Calculated properties

hexagonal Laves phase MgIr2 by GGA-PBE -> volume of the conventional unit cell 198.1 Å³, number of atoms in the cell 12
Rb2CaClI3 (Immm) by r²SCAN -> cell volume (14 atoms) 614.8 Å³
PdPtCu4 (F-43m) by r²SCAN -> volume of the conventional unit cell 302.6 Å³, number of formula units Z 4
Bi2Te3 (Pnma) by r²SCAN+D3(BJ) -> cell volume V 702.4 Å³, number of formula units Z 4
Mg6Rh8ZnCd (Cmmm) by MACE-MPA-0 (machine-learned potential) -> volume of the conventional unit cell (32 atoms) 492.8 Å³
Li2Cr2Si2O11 (R3) by r²SCAN -> unit cell volume (hexagonal axes) 729.8 Å³, number of atoms in the cell 51
Zr3Zn2Ga (Cmmm) by r²SCAN -> cell volume V (Z = 2) 221.3 Å³
LiPtIn2 (Fm-3m) by r²SCAN -> conventional cell volume (Z = 4) 280.8 Å³
Ba2N (R-3m) by r²SCAN -> cell volume V (hexagonal axes) 320.2 Å³, number of formula units Z 3
YCuSe2 (C2/m) by r²SCAN -> unit cell volume (Z = 4) 370.9 Å³, volume per atom 23.18 Å³
TlAsTe2 (R-3m) by HSE06 -> conventional cell volume (hexagonal axes) 367.0 Å³, number of formula units Z 3
ZrRuN2 (R-3m) by optB88-vdW -> volume of the conventional unit cell (hexagonal axes) 128.9 Å³, number of atoms in the cell 12
GeBiSbSe4 (R3m) by LDA -> unit cell volume (hexagonal axes, Z = 3) 536.0 Å³, volume per atom 25.52 Å³
ZrTiMn4 (F-43m) by GGA-PBEsol -> volume of the conventional unit cell 313.5 Å³, number of atoms in the cell 24
KTlSe3 (Cmc21) by r²SCAN -> cell volume V (20 atoms) 606.2 Å³
TaGa3 (I4/mmm) by r²SCAN -> cell volume V 124.4 Å³, number of formula units Z 2